{"compound": "ThTl3", "space_group": "Pm-3m", "method": "r²SCAN", "Vzz(Th) [×10²¹ V/m²]": 0.00, "Vzz(Tl) [×10²¹ V/m²]": 35.9, "asymmetry parameter of the electric field gradient at Tl": 0.00}
{"compound": "CdZn4Te5", "space_group": "I-4", "system": "temperature: 300, mass of: Cd, mass: 65.4", "method": "Boltzmann equation in r2SCAN, with Cd's mass set to 65.4", "wave-like tunneling fraction of the lattice thermal conductivity at 300 K from the Boltzmann transport equation in r2SCAN with the mass of one element altered [%]": 1.12, "four-phonon scattering fraction for heat-carrying modes at 300 K from the Boltzmann transport equation with r2SCAN and an altered atomic mass for one element [%]": 18.1, "mean free path above which phonons carry half of the heat at 300 K (Boltzmann transport equation, r²SCAN, altered mass for one element) [nm]": 337.7, "κph,a (300 K, r2SCAN BTE, modified mass for one atomic species) [W m-1 K-1]": 12.19, "κL along b at 300 K (r2SCAN, phonon BTE, modified mass for one element) [W m-1 K-1]": 12.19, "c-axis lattice thermal conductivity at 300 K from the Boltzmann transport equation in r2SCAN with the atomic mass of one element altered [W m-1 K-1]": 11.62}
{"compound": "rhombohedral Sr3V2O8(0001) grown on hexagonal MgMoN2(0001)", "method": "r2SCAN+rVV10", "ideal work of separation [J/m^2]": 2.21, "smallest cross-interface atomic separation [Å]": 2.09, "interface dipole (ID) [eV]": -2.39}
{"compound": "K2ICl", "space_group": "R-3m", "method": "r2SCAN+rVV10", "Vzz(K) [×10²¹ V/m²]": 0.122, "asymmetry parameter of the electric field gradient at K": 0.00, "K quadrupolar coupling magnitude [MHz]": 0.178, "highest NQR transition frequency for K [MHz]": 0.089, "Vzz(I) [×10²¹ V/m²]": 5.70, "asymmetry parameter of the electric field gradient at I": 0.00}
{"compound": "NaCo2F6", "space_group": "C2/m", "method": "r2SCAN+U", "energy above the convex hull [meV/atom]": 45, "density ρ [g/cm3]": 3.72}
{"compound": "Ba2BiVO6", "space_group": "Cmc21", "system": "p-type carriers", "method": "r2SCAN+SOC", "remark": "The holes are so heavy that they may hop rather than move in bands, which the calculation assumes", "thermopower at 300 K for a doping level of 1e+18 cm⁻³ [μV/K]": 705, "thermopower at 300 K for a doping level of 1e+19 cm⁻³ [μV/K]": 507, "thermopower at 300 K for a doping level of 1e+20 cm⁻³ [μV/K]": 308, "thermopower at 300 K for a doping level of 1e+21 cm⁻³ [μV/K]": 107}
{"compound": "RbK2BAs2", "space_group": "C2/c", "method": "r2SCAN+SOC", "r2SCAN Eg w/ SOC [eV]": 1.85}
{"compound": "Ba2Sr(PO4)2", "space_group": "R-3m", "method": "HSE", "electronic contribution to the dielectric constant": 2.98, "refractive index n": 1.73, "birefringence": 0.007, "electronic zero-frequency reflectivity R(0)": 0.071, "electronic polarizability αe [Å³ per formula unit]": 17.5}
{"compound": "YCuSe2", "space_group": "C2/m", "method": "r²SCAN", "energy above the convex hull [meV/atom]": 3, "cohesive energy (E_coh) [eV/atom]": 4.70, "density ρ [g/cm3]": 5.56, "measured": "YCuSe2 (trigonal, P-3): density 5.57 g/cm³ (X-ray)"}
{"compound": "Ru2Co3Si10", "space_group": "R-3m", "system": "at 5 GPa", "method": "GGA-PBEsol", "mean atomic volume [Å³ per atom]": 13.1}
{"compound": "CaPt3P", "space_group": "P4/nmm", "method": "r²SCAN", "SC gap [meV]": 1.3, "relative spread of SC gap values [%]": 73, "superconducting London penetration depth [nm]": 78, "coherence length [nm]": 36, "electronic specific heat coefficient γ including electron-phonon enhancement [mJ/(K² mol of formula units)]": 11, "density of states at the Fermi level for both spins [per eV per atom]": 0.43}
{"compound": "SrCd5", "space_group": "P6/mmm", "method": "PET-OMAD-S (machine-learned potential)", "lowest q = 0 optical phonon frequency ν_opt (minus sign if imaginary) [cm-1]": 37.81}
{"compound": "Pb3MgCl8", "space_group": "R-3m", "method": "r2SCAN+rVV10 shifted to the HSE06 gap", "ordinary index no at 589 nm (E ⊥ c)": 2.06, "refractive index along the c axis at 589 nm": 1.94}
{"compound": "AgAlSe2", "space_group": "P-4m2", "method": "r2SCAN+rVV10", "electron band mass [m0]": 0.17}
{"compound": "V6Nb", "space_group": "R-3", "system": "lattice fixed to that of Ta6Nb", "method": "MACE-MPA-0 (machine-learned potential)", "lowest q = 0 optical phonon frequency ν_opt (minus sign if imaginary) [cm-1]": -54.75}
{"compound": "TiMo2", "space_group": "Fd-3m", "method": "GGA-PBEsol", "Drude ħω_p (rms average over x, y and z) [eV]": 4.943, "direction-averaged ρλ [10⁻¹⁶ Ω m²]": 11.59, "Poisson's ratio (Voigt–Reuss–Hill average)": 0.351, "longitudinal sound speed in the polycrystalline material [km s⁻¹]": 6.121, "polycrystalline transverse sound velocity [km s⁻¹]": 2.933, "Debye temperature (elastic) [K]": 386.3}
{"compound": "ML MoSi2N4 on an Y(10-10) electrode", "method": "r2SCAN+rVV10 with HSE06 band edges", "remark": "this method failed a lab check: a barrier's change between two contacts, against spectra", "ΦBn [eV]": -0.114, "ΦBp [eV]": 2.491}
{"compound": "hexagonal Ti3SiC2(0001) grown on cubic GeTe(111)", "method": "r2SCAN+rVV10", "remark": "this method failed a lab check: work of separation", "ideal work of separation [J/m^2]": 3.03}
{"compound": "Mg14TiVO16", "space_group": "P4/mmm", "method": "r2SCAN+U", "avg. Bader vol. (Mg) [Å³]": 4.5, "avg. Bader vol. (Ti) [Å³]": 9.5, "avg. Bader vol. (V) [Å³]": 9.4, "avg. Bader vol. (O) [Å³]": 13.9}
{"compound": "Nb3CrC4", "space_group": "Pm-3m", "method": "SevenNet-0 (machine-learned potential)", "lowest q = 0 optical phonon frequency ν_opt (minus sign if imaginary) [cm-1]": 84.61}
{"compound": "SnSi2O6", "space_group": "C222", "system": "P2 order with 67% unlike pairs", "method": "LDA", "remark": "doubtful: a label or description may not fit the structure that was computed", "calculated bandgap energy [eV]": 3.02}
{"compound": "TaMnFe2C", "space_group": "P4/mmm", "method": "r²SCAN", "electronic density of states N(EF) with SO coupling [per eV per atom]": 0.41, "SOC-corrected cohesive energy [eV/atom]": 5.46}
{"compound": "Sr3Mn2Cu2Sb4", "space_group": "P-3m1", "method": "r2SCAN+rVV10", "11 component of the elastic stiffness tensor in Voigt notation [GPa]": 109, "12 component of the elastic stiffness tensor in Voigt notation [GPa]": 33.2, "13 component of the elastic stiffness tensor in Voigt notation [GPa]": 27.0, "33 component of the elastic stiffness tensor in Voigt notation [GPa]": 79.1, "44 component of the elastic stiffness tensor in Voigt notation [GPa]": 32.2, "14 component of the elastic stiffness tensor in Voigt notation [GPa]": 4.9}
{"compound": "LiPd4In", "space_group": "F-43m", "method": "r²SCAN", "near-Fermi-level density of states (DOS, window half-width ≈ 0.4 eV) [states/eV per atom]": 0.583}